First-principles data

We ran r2SCAN on NbFe4Ga (No. 216) and found that its site moments (Nb) is -0.98 μB, its site moments (Fe) is 2.40 μB and its site moments (Ga) is -0.08 μB.
When RbAcPdO3 (C2/m) is calculated with HSE06, the computed least direct gap is 2.45 eV, the computed band gap with spin-orbit coupling is 1.92 eV and the computed least direct gap with spin-orbit coupling is 2.44 eV.
When Ti2Zn3 (No. 139) is calculated with r2SCAN, the largest spin moment within a sphere is 0.76 μB.
When Cd4Cu3 (I4/mmm) is calculated with PET-MAD-S 1.6 (machine-learned potential), the formation energy is 0.03 eV per atom.
We ran r2SCAN on Y3RhZn (No. 69) and found that its wavelength (dip in reflectance) is 420 nm and its reflectance (dip in reflectance) is 43 %.
When RuPd2Pt8 (No. 12) is calculated with r2SCAN, the resistivity times mean free path along worst axis is 9.68 ×10⁻¹⁶ Ω m² and the spin polarisation of current is 33 %.
We ran r2SCAN+U on NiTeO4 (No. 14) and found that its bulk over shear modulus is 1.76, its longitudinal sound speed is 6.77 km/s, its transverse sound speed is 3.85 km/s, its mean sound speed is 4.28 km/s, its Debye temperature is 573 K and its minimum lattice thermal conductivity is 1.6 W/(m K).
When Sc4In2O (No. 139) is calculated with r2SCAN, the field gradient Vzz (In) is -2.42 ×10²¹ V/m², the field gradient's asymmetry (In) is 0.00, the quadrupole coupling size (In) is 45.1 MHz, the highest NQR line (In) is 7.51 MHz, the field gradient Vzz (O) is 2.91 ×10²¹ V/m² and the field gradient's asymmetry (O) is 0.00.
We ran r2SCAN+rVV10 with HSE06 band edges on cubic CsF(110) on rhombohedral Al2O3(0001) and found that its valence offset (film less substrate) is -0.925 eV and its conduction offset (film less substrate) is -1.78 eV.
When Hf2Te3Se (Cm) is calculated with MS2, the density of states within about 0.4 eV of the Fermi level is 0.214 states/eV per atom.
We ran r2SCAN on Cu3Au-type Mn3Sb and found that its mean on site force constant (Mn) is 81 N/m and its mean on site force constant (Sb) is 133 N/m.
We ran r2SCAN+U shifted to the HSE06 gap on MgFeV(P2O7)2 (P1) and found that its computed onset above band gap is 0.04 eV, its onset of direct absorption at 10 per μm is 4.68 eV, its direct absorption at 589 nm is 0.00 per μm and its efficiency of an ideal solar cell 0.5 μm thick by direct absorption is 9.4 %.